Compound, Space group, Theory, Energy above the hull (EAH) [meV/atom], Cohesive energy per atom [eV atom⁻¹], Mass per unit volume [g/cc], Formation energy with SOC [eV atom⁻¹]
tetragonal MgHfN₂, "I4₁/amd, #141", r²SCAN, 0.0, 6.09, 8.59, -1.678